First-principles data

DFT (r2SCAN) gives Y$_3$FePd$_{12}$ (space group P4/mmm) an average Bader volume of Y of 13.1 Å3, an average Bader volume of Fe of 11.1 Å3 and an average Bader volume of Pd of 17.8 Å3.
DFT (r2SCAN) gives La$_2$Au$_4$InSi$_3$ (space group P-4m2) a per-atom electron population of the occupied In(5s) states of 1.2, a mean energy of the filled indium 5s states measured from the Fermi level of -6.05 eV, a per-atom electron population of the occupied In(5p) states of 2.2, a mean energy of the filled indium 5p states measured from the Fermi level of -3.68 eV, a per-atom electron population of the occupied Si(3p) states of 3.0 and a mean energy of the filled silicon 3p states measured from the Fermi level of -3.52 eV.
hybrid DFT (HSE06) gives Ac2ZnMnO6 (space group C2/m) a calculated VBM–CBM gap of 3.1 eV.
r2SCAN+rVV10 predicts that La$_3$CBr$_5$ (space group P-1) has a heat of formation of -1.9 eV atom⁻¹.
DFT (r2SCAN) gives SrAg$_5$In$_7$ (space group Imm2) a partial DOS of Sr 4d states at E$_F$ per eV and Sr atom of 0.39, a partial DOS of Ag 4d states at E$_F$ per eV and Ag atom of 0.045, a partial DOS of In 5s states at E$_F$ per eV and In atom of 0.10 and a partial DOS of In 5p states at E$_F$ per eV and In atom of 0.29.
DFT (r2SCAN) predicts that LaIn (space group P4/mmm) has a shear modulus G of 20.3 GPa, a Young's modulus of elasticity of 53.2 GPa, a Poisson's ratio (μ) of 0.31, a calculated density of 6.87 g/cm3, an inverse volume compressibility of 43.7 GPa and an elastic anisotropy (universal index) of 6.0.
r2SCAN+rVV10 gives BaSrMnTe$_3$ (space group Cmcm) a calculated VBM–CBM gap of 1.6 eV.
DFT (r2SCAN) gives Ge$_3$C$_5$ (space group P1) a lowest zone-center optical phonon frequency (negative if imaginary) of 108.2 cm-1.
r2SCAN with spin–orbit coupling predicts that RbCeCuSe3 (space group Cmcm) has a valence-band spin splitting of 0.00 meV, a spin-splitting coefficient α$_{VB}$ of 0.00 eV Å, a conduction-band spin splitting of 0.00 meV and a conduction band spin splitting parameter α$_c$ of 0.00 eV Å.
DFT (r2SCAN) gives Th$_2$Ag (space group I4/mcm) (remark: metallic, and in good metals electrons carry most of the heat) a K/μ of 2.95, a speed of sound (longitudinal) of 3.09 km s⁻¹, a sound velocity v$_T$ (shear mode) of 1.50 km s⁻¹, an average sound velocity of 1.68 km s⁻¹, a Debye temperature θ$_D$ of 165 K and a κ$_{ph}$,min of 0.37 W/mK.
DFT (r2SCAN) predicts that Ti$_5$MnIr$_6$ (space group Immm) has a volume of 15 A^3/atom.
r2SCAN+D3(BJ)-ATM predicts that HfZr$_3$Ag$_2$ (space group P4mm) has a calculated VBM–CBM gap of 0.0 eV.
DFT (r2SCAN) gives ZrTiPt2Si2 (space group P-4m2) (-1.6% biaxial strain in the (100) plane) a lowest zone-center optical phonon frequency (negative if imaginary) of 104.5 cm-1.
DFT (r2SCAN) gives SrY2O4 (space group Fd-3m) (at 600 K) a phonon frequency below which 50% of the heat is carried of 58 cm-1 and a phonon frequency below which 90% of the heat is carried of 155 cm-1.
SG4 predicts that Sc2Cu3Zn (space group P-3m1) has a calculated VBM–CBM gap of 0.0 eV.
r2SCAN with HSE06 band edges gives substitutional Ni on the Mg site (Ni$_\text{Mg}$) in Cu$_2$MgTiS$_4$ (space group I-42m) (in the growth that favours it most) a formation energy at the VBM for charge state 0 of 0.44 eV, a formation energy at the VBM for charge state -1 of 1.70 eV and a formation energy at the VBM for charge state -2 of 3.86 eV.